When orthorhombic LaAuAl4 (Cmcm) is calculated with DFT (r2SCAN), the conventional cell volume is 478.3 Å³ and the number of atoms in the cell is 24.
When Cs2PtBrCl4 (P4/mmm) is calculated with HSEsol, the conventional cell volume is 273.8 Å³ and the number of atoms in the cell is 8.
When Ni3Cu2Al5 (R-3m) is calculated with DFT (r2SCAN), the conventional cell volume (hexagonal axes, 30 atoms) is 364.2 Å³.
We ran DFT-PBEsol on orthorhombic CdZn3Se3Te (Imm2) and found that its conventional cell volume is 805.0 Å³ and its number of atoms in the cell is 32.